First-principles data

| Compound | Symmetry | Method | Result |
|---|---|---|---|
| monoclinic Cu2 Ga4 In1 | C2/m | PET-MAD-S 1.6 (machine-learned potential) | conventional cell volume 238.8 Å³; number of atoms in the cell 14 |
| RePTe | Pmn21 | r²SCAN+rVV10 | conventional cell volume (Z = 2) 111.7 Å³ |
| rhombohedral ordered Mg<sub>0.5</sub>Zn<sub>0.5</sub>O | R-3m | SevenNet-l3i5 (machine-learned potential) | conventional cell volume (hexagonal axes, 12 atoms) 119.0 Å³ |
| cubic P4 Pa3 | I-43d | r2SCAN | conventional cell volume (28 atoms) 570.1 Å³ |
| tetragonal strontium dibromide | P4/n | r2SCAN | conventional cell volume (30 atoms) 976.8 Å³ |
| hexagonal Hf1 Sc1 Sn1 | P6<sub>3</sub>/mmc | r2SCAN | conventional cell volume (6 atoms) 129.8 Å³; volume per atom 21.63 Å³ |
| Ba5In4Te4S7 | Imm2 | AM05 | conventional cell volume (40 atoms) 1258 Å³; volume per atom 31.44 Å³ |
| monoclinic Cu2 Ga2 S3 Te1 | C2 | r2SCAN | conventional cell volume 328.8 Å³; number of formula units Z 2; volume per atom 20.55 Å³ |